Calculated properties

| Crystal | Space group | Theory | Remark | Formation energy per atom [eV per atom] |
|---|---|---|---|---|
| ScZn3 | P6_3/mmc, #194 | rMS-RPBEl | doubtful: it includes the strain energy of another functional's geometry | -0.31 |